First-principles data

Formula & Space group & Method & Calculated VBM–CBM gap [eV] \\
\hline
BaGa4O7 & P63/m & DFT-r2SCAN & 3.82 \\
P$_{2}$Rb$_{2}$S$_{6}$ & Immm & DFT-HSE06 & 2.74 \\
Cl$_{6}$ReSr & R-3 & DFT-HSE06 & 2.89 \\
AuFr & Pm-3m & DFT-HSE06 & 1.10 \\